Calculated properties

ScSeTe (space group P-1) by SevenNet-l3i5 (machine-learned potential) => formation energy from the elements -1.16 eV atom⁻¹
Fe2Fr3Br8 (space group Cm) by r²SCAN+U+rVV10 => formation energy from the elements -1.35 eV atom⁻¹
Hg4ZnSe4Te (space group I-4m2) by DFT-PBEsol => formation energy from the elements -0.27 eV atom⁻¹
IrTcTi2 (space group Fm-3m) by r²SCAN+rVV10 => formation energy from the elements -0.93 eV atom⁻¹